{"compound": "monoclinic BiCdSe2I", "space_group": "C2/m, #12", "system": "mobile electrons", "method": "r2SCAN + spin-orbit coupling", "remark": "The undoped crystal's own electrons and holes change the coefficient by 10 μV/K or more up to 10¹⁸ per cm³ at 900 K, and the second set's often at heavier doping and lower temperature too. Those values hang on the gap, and on giving electrons and holes the same relaxation time. r2SCAN usually makes a gap too narrow. HSE06 gives these bands a gap of 1.58 eV", "Seebeck coefficient (1e+18 cm⁻³ doping, 300 K) [μV/K]": -527, "Seebeck coefficient (1e+19 cm⁻³ doping, 300 K) [μV/K]": -333, "Seebeck coefficient (1e+20 cm⁻³ doping, 300 K) [μV/K]": -161, "Seebeck coefficient (1e+21 cm⁻³ doping, 300 K) [μV/K]": -13}
{"compound": "α-B", "space_group": "R-3m, #166", "system": "holes", "method": "r2SCAN + spin-orbit coupling", "Seebeck coefficient (1e+18 cm⁻³ doping, 300 K) [μV/K]": 386, "Seebeck coefficient (1e+19 cm⁻³ doping, 300 K) [μV/K]": 198, "Seebeck coefficient (1e+20 cm⁻³ doping, 300 K) [μV/K]": 64}
{"compound": "SrCaTe2", "space_group": "R-3m", "system": "holes", "method": "HSE06 + spin-orbit coupling", "Seebeck coefficient (1e+18 cm⁻³ doping, 300 K) [μV/K]": 450, "Seebeck coefficient (1e+19 cm⁻³ doping, 300 K) [μV/K]": 257, "Seebeck coefficient (1e+20 cm⁻³ doping, 300 K) [μV/K]": 96, "Seebeck coefficient (1e+21 cm⁻³ doping, 300 K) [μV/K]": 25}
{"compound": "tetragonal Zn2PtO4", "space_group": "P4322, #95", "system": "holes", "method": "r2SCAN + spin-orbit coupling", "remark": "The holes are so heavy that they may hop rather than move in bands, which the calculation assumes", "Seebeck coefficient (1e+18 cm⁻³ doping, 300 K) [μV/K]": 677, "Seebeck coefficient (1e+19 cm⁻³ doping, 300 K) [μV/K]": 479, "Seebeck coefficient (1e+20 cm⁻³ doping, 300 K) [μV/K]": 285, "Seebeck coefficient (1e+21 cm⁻³ doping, 300 K) [μV/K]": 118}
{"compound": "tetragonal Cs3Ta(O2)4", "space_group": "I-42m, #121", "system": "mobile electrons", "method": "r2SCAN + spin-orbit coupling", "Seebeck coefficient (1e+18 cm⁻³ doping, 300 K) [μV/K]": -591, "Seebeck coefficient (1e+19 cm⁻³ doping, 300 K) [μV/K]": -393, "Seebeck coefficient (1e+20 cm⁻³ doping, 300 K) [μV/K]": -206, "Seebeck coefficient (1e+21 cm⁻³ doping, 300 K) [μV/K]": -69}
{"compound": "monoclinic Ba2Pd(AsO4)2", "space_group": "C2/m, #12", "system": "mobile electrons", "method": "HSE06 + spin-orbit coupling", "Seebeck coefficient (1e+18 cm⁻³ doping, 300 K) [μV/K]": -704, "Seebeck coefficient (1e+19 cm⁻³ doping, 300 K) [μV/K]": -506, "Seebeck coefficient (1e+20 cm⁻³ doping, 300 K) [μV/K]": -307, "Seebeck coefficient (1e+21 cm⁻³ doping, 300 K) [μV/K]": -103}
{"compound": "monoclinic Ca2PtSnO6", "space_group": "P21/c, #14", "system": "mobile electrons", "method": "HSE06 + spin-orbit coupling", "Seebeck coefficient (1e+18 cm⁻³ doping, 300 K) [μV/K]": -591, "Seebeck coefficient (1e+19 cm⁻³ doping, 300 K) [μV/K]": -394, "Seebeck coefficient (1e+20 cm⁻³ doping, 300 K) [μV/K]": -208, "Seebeck coefficient (1e+21 cm⁻³ doping, 300 K) [μV/K]": -65}
{"compound": "RhNb3(PO4)6", "space_group": "R3", "system": "electrons", "method": "r2SCAN + spin-orbit coupling", "remark": "The electrons are so heavy that they may hop rather than move in bands, which the calculation assumes", "Seebeck coefficient (1e+18 cm⁻³ doping, 300 K) [μV/K]": -720, "Seebeck coefficient (1e+19 cm⁻³ doping, 300 K) [μV/K]": -521, "Seebeck coefficient (1e+20 cm⁻³ doping, 300 K) [μV/K]": -323, "Seebeck coefficient (1e+21 cm⁻³ doping, 300 K) [μV/K]": -125}